Calculated properties

Calculations on ZrNiGe [Pnma] with HSE06 with spin–orbit coupling yield a Seebeck coefficient Sa of the undoped material at 300 K of 20 μV/K, a Seebeck coefficient Sa of the undoped material at 600 K of 21 μV/K, a Seebeck coefficient Sa of the undoped material at 900 K of -3 μV/K, an intrinsic Seebeck coefficient along the b axis at 300 K of -19 μV/K, an intrinsic Seebeck coefficient along the b axis at 600 K of -20 μV/K and an intrinsic Seebeck coefficient along the b axis at 900 K of -12 μV/K. With r2SCAN with spin–orbit coupling, we obtain for holes in SrCaO2 (strontium calcium oxide) [P4/mmm] a Seebeck coefficient α for a doping density of 1e+18/cm³ at 900 K of 889 μV/K, a Seebeck coefficient α for a doping density of 1e+19/cm³ at 900 K of 691 μV/K, a Seebeck coefficient α for a doping density of 1e+20/cm³ at 900 K of 493 μV/K and a Seebeck coefficient α for a doping density of 1e+21/cm³ at 900 K of 299 μV/K. With r2SCAN, we obtain for Br on O's site in amorphous Hf2Si2O5N2 (mean over sites, Fermi level at the valence band's top, against solid Br2 and O2 molecules) (remark: the same calculation in HSE06 failed its lab check in oxides; a learned potential made the glass) a ΔEf (charge state +1) of 2.65 eV, a ΔEf (charge state 0) of 5.20 eV and a ΔEf (charge state -1) of 7.89 eV. Calculations on the (010) surface plane of BaHg12Cd11O24 (barium mercury cadmium oxide) [C2/m] with r2SCAN yield a surface energy σ of 0.60 J m⁻². Calculations on BaOsO4I [C2/m] with r2SCAN+rVV10 yield a magnitude of the Os spin magnetic moment with spin-orbit coupling of 0.27 μ_B. Calculations on the a-BYO3/4H-SiC interface with r2SCAN (remark: a learned potential made the glass) yield a gate dielectric density of 3.87 g cm⁻³ and an insulator ε∞ of 3.10. Calculations on La4CON2 [I4/mmm] with PBEsol (remark: the magnetic order is undecided) yield a net spin moment of 0.07 μB/atom. Calculations on AcMn3Ga4O12 [Im-3] with r2SCAN+U yield a mean local plus induced spin moment per Mn atom of 4 μ_B.